[r²SCAN] MgCu2Ga3 [Immm]: volume = 15.5 Å³/atom
[r2SCAN+rVV10] TiAl(101)/Mg₂SiO₄(100) stack: shortest distance across = 2.08 Å, interface dipole = 1.92 eV
[r2SCAN with HSE06 band edges] hexagonal NbKS₂ [P6₃/mmc], interstitial H, in the growth environment that most promotes this defect (remark: further charges may be stable): formation energy with Fermi level at valence band top (charge +1) = 1.02 eV, formation energy with Fermi level at valence band top (charge 0) = 1.96 eV, formation energy with Fermi level at valence band top (charge -1) = 2.75 eV
[r²SCAN] tetragonal In₃AuTi₄ [P4/mmm]: net magnetic moment = 0.00 μB/atom
[r2SCAN+rVV10] tetragonal Ge₅AsTe₄ [I4/mmm]: nearest neighbours (Ge–As) = 2.60 Å, nearest neighbours (Ge–Te) = 2.87 Å
[r2SCAN with HSE06 band edges] MgSn2O3 [Pnma], Li on Mg's site: transition level above valence band (0/-1) = 0.04 eV, transition level below conduction band (0/-1) = 1.59 eV
[r2SCAN+rVV10] monoclinic C₁₅H₁₆INO₃ [P2₁]: nearest neighbours (C–H) = 1.08 Å, nearest neighbours (C–O) = 1.20 Å, nearest neighbours (C–C) = 1.39 Å, nearest neighbours (C–N) = 1.40 Å, nearest neighbours (C–I) = 2.12 Å
[HSE06+D3] rhombohedral Bi₂PbSe₄ [R-3m]: net magnetic moment = 0.00 μB/atom
[HSE06, on the structure from r2SCAN] pyrochlore Sn₂Gd₂O₇: electronic permittivity in HSE06 = 3.93
[r2SCAN+rVV10] trigonal MgLaRbBr₆ [P-31c]: theoretical least direct gap = 4.52 eV
[r2SCAN+rVV10] monoclinic Eu₂NaTe₃ [C2/c]: band centre from the Fermi level (filled shells, Te 5p) = -1.66 eV
[r2SCAN with spin–orbit coupling] orthorhombic Pb₄SeBr₆ [Imm2], n-type carriers: Seebeck coefficient at 300 K (doping 1e+18 per cm³) = -441 μV/K, Seebeck coefficient at 300 K (doping 1e+21 per cm³) = -31 μV/K
[r²SCAN] cubic FeMg₂H₆ [Fm-3m]: mean on site force constant (Mg) = 84 N/m, mean on site force constant (Fe) = 562 N/m, mean on site force constant (H) = 97 N/m
[r2SCAN+U+rVV10] LiV3I8 [R-3m]: formation energy = -0.81 eV/atom
[r²SCAN] monoclinic Pt₉MnNa₂Si₅ [C2]: theoretical band gap = 0.00 eV
[r2SCAN+rVV10] AlTaO₄(010)/Sb₂Te₃(0001) stack: work of separation = 0.329 J/m², shortest distance across = 3.00 Å, interface dipole = 0.291 eV
[r²SCAN] CdTiO3 [R3c], (10-14) surface: surface energy = 1.17 J/m2
[r²SCAN] LiZnPdF6 [P42nm]: nearest neighbours (Pd–F) = 1.94 Å, nearest neighbours (Li–F) = 1.95 Å, nearest neighbours (Zn–F) = 1.96 Å
[PET-OMat-S (machine-learned potential)] cubic Ga₂Co₂₁B₆ [Fm-3m]: formation energy = -0.21 eV/atom
[r²SCAN] MnGe2 [I4/mcm], (100) surface, 11.7 Å film: net magnetic moment = 1.00 μB/atom
[r²SCAN] tetragonal Zn₄O₃S [I-42m]: volume = 13.5 Å³/atom
[r2SCAN+rVV10] monoclinic C₁₁H₁₂NO₅P [P2₁]: nearest neighbours (C–H) = 1.08 Å, nearest neighbours (C–O) = 1.21 Å, nearest neighbours (C–N) = 1.34 Å, nearest neighbours (C–C) = 1.39 Å, nearest neighbours (P–O) = 1.63 Å
[r2SCAN+rVV10] ScGaSb2 [R3m]: formation energy = -0.61 eV/atom
[r²SCAN] Heusler GaTiCo₂, (210) surface plane: surface energy = 2.66 J/m2
[r²SCAN] hexagonal Ti [P6/mmm]: percent change of axes for 1 percent of volume (a) = 0.42, percent change of axes for 1 percent of volume (c) = 0.17
[GGA-PBEsol] Zr2VC2N [I4/mmm] (remark: without LO-TO splitting): highest zone-center phonon frequency = 695 cm-1
[r2SCAN+rVV10] ZnSeO3·H2O [P21/c]: rms displacement at 298 K (Zn, a) = 0.101 Å, rms displacement at 298 K (Zn, b) = 0.128 Å, rms displacement at 298 K (Zn, c) = 0.094 Å, rms displacement at 298 K (H, a) = 0.190 Å, rms displacement at 298 K (H, b) = 0.197 Å, rms displacement at 298 K (H, c) = 0.171 Å
[r2SCAN+rVV10] amorphous Ga63Zn37 oxide (remark: a learned potential made the glass): density = 5.272 g/cm³, Young's modulus = 101.661 GPa, mean coordination of the cations = 4.335, mean bond length = 1.913 Å, formation energy = -1.863 eV/atom
[G0W0+BSE] monoclinic POFCl₂ [P2₁/c], at 8 gigapascals: binding energy of the lowest direct exciton = 2.228 eV, energy of the lowest bright exciton = 7.464 eV, refractive index at 589 nm with excitons = 1.744
[r²SCAN] triclinic TaAlO₄ [P1]: density = 7.373 g/cm³, mean distance to the nearest neighbour = 1.882 Å, lattice constant a = 6.650 Å, lattice constant b = 6.725 Å, lattice constant c = 7.021 Å, mean distance from the Al site to its 6 nearest neighbours = 1.943 Å; vs lab value: TaAlO4 (alumotantite, Pbcn): density 7.47 g/cm³
[r2SCAN+rVV10] Na(110)/CdCN₂(01-12) stack: shortest distance across = 2.41 Å, interface dipole = -0.375 eV
[r²SCAN] orthorhombic CoCu₂Se₄ [Imma]: nearest neighbours (Cu–Se) = 2.35 Å, nearest neighbours (Co–Se) = 2.37 Å